Simulation summary

CaCuAs2 (space group Pnma) by r2SCAN -> unscreened Drude ħω_p 3.24 eV, lowest bare plasma energy over all polarisations 2.12 eV, position of the lowest plasmon resonance 15.54 eV, solar absorptance of an opaque sample 56 %, luminous transmittance of a 10 nm thick film 48 %, hyperbolic spectral bandwidth Δ(ħω) 0.00 eV